Calculations on BiAl(BO3)2 (R-3c) with r2SCAN yield a crystal density of 5.75 g/cc, a ΔE vs. competing phases of 12 meV/atom and a cohesive energy per atom of 6.00 eV atom⁻¹. With r2SCAN, we obtain for Y₂Co₃NiGe₄ (P4̄m2, No. 115) a crystal density of 7.36 g/cc, a ΔE vs. competing phases of -8 meV/atom, a cohesive energy per atom of 4.85 eV atom⁻¹ and a DOS at the Fermi level of 0.46 per eV per atom. With r2SCAN, we obtain for Ba₄SnSb (I4₁/amd, No. 141) a crystal density of 4.53 g/cc, a ΔE vs. competing phases of 25 meV/atom, a cohesive energy per atom of 3.24 eV atom⁻¹ and a DOS at the Fermi level of 0.33 per eV per atom. Calculations on CoCu6Al7 (P2/m) with r2SCAN yield a crystal density of 5.908 g/cc, an average nearest-neighbor distance of 2.512 Å, a cell parameter a of 6.566 Å, a length of lattice vector b of 2.897 Å, a lattice parameter c of 9.410 Å and a ∠(a, c) of the conventional cell of 98.89 °. Calculations on FeF3 (P41212) with r²SCAN+U yield a crystal density of 3.17 g/cc and a ΔE vs. competing phases of 191 meV/atom. When FeF3 (D0_12, R-3c) is measured, the density is 3.52 g/cm³. Calculations on Mg3ZnS4 (P-43m) with r²SCAN+rVV10 yield a crystal density of 2.55 g/cc, a ΔE vs. competing phases of 56 meV/atom and a cohesive energy per atom of 3.89 eV atom⁻¹. Calculations on orthorhombic YVO₃ with r²SCAN+U yield a crystal density of 5.53 g/cc and a ΔE vs. competing phases of -48 meV/atom. Calculations on niobium arsenide (I4₁md, No. 109) with PBEsol yield a crystal density of 8.13 g/cc, a ΔE vs. competing phases of -111 meV/atom and a DOS at the Fermi level of 0.07 per eV per atom. Experiment gives it a density of 7.93 g/cm³ (tetragonal). With r²SCAN+U+rVV10, we obtain for Ti2O3F2 (Cmmm) a crystal density of 3.39 g/cc and a ΔE vs. competing phases of 22 meV/atom. Calculations on amorphous Ni59P18Fe17Co6 with r2SCAN (remark: a learned potential made the glass) yield a mass per unit volume of 7.989 g/cc, a ⟨CN⟩ of 12.035, an average bond distance of 2.489 Å and an energy of formation from the elements of -0.189 eV atom⁻¹. With r2SCAN, we obtain for Y2AgO2 (I4/mmm) a crystal density of 5.793 g/cc, an average nearest-neighbor distance of 2.456 Å, a cell parameter a of 3.907 Å, a lattice parameter c of 11.93 Å and an average Ag-site bond length (22 nearest neighbors) of 3.596 Å. Calculations on K₂Cu(CO₃)₂ (Fdd2, No. 43) with r²SCAN+U yield a crystal density of 2.82 g/cc and a ΔE vs. competing phases of -35 meV/atom. Experimentally, it has a density of 2.79 g/cm³ (single crystal).